Cu2BiScSe4 (Amm2) | r2SCAN meta-GGA | ΔE relative to the I4̄2m configuration: -2.515 meV/atom